DFT results

MgSb (Pbca) was studied in r2SCAN+rVV10, where its ∂E_g/∂p equals -20.3 meV/GPa, its theoretical ∂E_g/∂(ln V) equals 0.92 eV, its theoretical hydrostatic deformation potential of the lowest direct gap (dE/d ln V) equals 0.82 eV and its B equals 45.3 GPa.
The (110) surface of In12P10S3 (Cmc21) was studied in r2SCAN+rVV10, where its surface energy equals 0.69 J/m².
Within DFT (r2SCAN), Cu₂Al₂Se₃Te (C2) is found to have an E_f of -0.66 eV per atom.
Within r2SCAN with HSE06 band edges, the Co(Cu) defect in CuAl₃P₂Se₂ (P4̄m2) (growth conditions giving the lowest defect formation energy) (remark: further charges may be stable) is found to have a formation energy E_f of the defect with charge +1 for a Fermi level at the top of the valence band of 0.23 eV and a formation energy E_f of the defect with charge 0 for a Fermi level at the top of the valence band of 1.28 eV.
Within DFT (r2SCAN), Gd₂W₂O₉ (P1̄) is found to have a Curie–Weiss temperature of -0.69 K.
Within DFT (r2SCAN), CaIr3Si2 (Imma) is found to have an electronic density of states at the Fermi level N(E_F) of 0.30 per eV per atom.
Ca₂Pt₂P (C2/c) was studied in DFT (r2SCAN), where its C_abs/V of a small sphere in water (400–700 nm) equals 17 μm²/μm³ and its C_abs/V of a small sphere in water (700–1350 nm) equals 5.6 μm²/μm³.
melt-quenched amorphous Sb₁₉Se₃₁Si₃₉Te₁₁ was studied in r2SCAN+rVV10 (remark: a learned potential made the glass), where its clamped-ion relative permittivity equals 11.0 and its static dielectric constant κ equals 16.6.